Simulation summary

## copper iron chromium sulfide (Cu<sub>5</sub>Fe<sub>3</sub>Cr<sub>2</sub>S<sub>10</sub>) (space group P1)
hybrid DFT (HSE06) results
magnetic moment: 0.00 μB/formula unit

## hafnium telluride (Hf<sub>2</sub>Te<sub>3</sub>) (space group R-3)
vdW-DF-cx results
magnetic moment: 0.00 μB/formula unit